Calculated properties

* Mg3NF3 (Pm-3m, #221), T/K = 600: r2SCAN lattice thermal conductivity 8.6 W/m-K, isotopically pure κph 8.7 W/m-K, phonon thermal conductivity κph in grains of size 100 nm 6.2 W/m-K, lattice component of thermal diffusivity 2.4 mm²/s, isochoric heat capacity per unit volume 3.66 MJ/(m³ K), heat-capacity-weighted anharmonic phonon linewidth as a percentage of frequency 5.1
* Ge2Bi2STe4 (R3m, #160): r2SCAN electron effective mass m* 0.23 m0